DFT-HSE06 gives F6 Li2 Pb1 (No. 162) (remark: doubtful: it includes the strain energy of another functional's geometry) an energy of formation of -2.51 eV per atom.
DFT-r2SCAN gives Co4 P2 Zr1 (No. 136) a shear modulus of 109 GPa, a Young's modulus of 277 GPa, a Poisson ratio of 0.27, a density of 7.70 g/cm³, a hydrostatic bulk modulus of 202 GPa and a universal anisotropy index of 0.29.
HSE06+SOC gives In0.625Al0.375P/Zn0.75Mg0.25Se0.875Te0.125 on GaAs(110) a hole barrier from the first layer into the second of 0.221 eV, a calculated first layer's gap of 2.08 eV and a calculated second layer's gap of 2.25 eV.
DFT-r2SCAN gives P1 Pd32 (No. 221) (treated as non-magnetic) an energy of formation of -0.04 eV per atom.
DFT-r2SCAN predicts that V6ZnAl5 (Immm) has a nearest neighbours (Zn–Al) of 2.64 Å and a nearest neighbours (V–Al) of 2.65 Å.
r2SCAN+SOC gives I7 Te1 Y3 (No. 156) a valence spin splitting of 24 meV, a valence spin splitting coefficient α of 0.31 eV Å and a conduction spin splitting of 0.00 meV.
DFT-r2SCAN predicts that W–Mo glass (63 at.% W and 37 at.% Mo) (remark: a learned potential made the glass; some cells are partly ordered; not converged) has a thermopower at 300 K of 5.1 μV/K.
DFT-r2SCAN predicts that CsCl-type SrS has a mean Bader basin volume (Sr) of 18.4 Å³ and a mean Bader basin volume (S) of 30.2 Å³.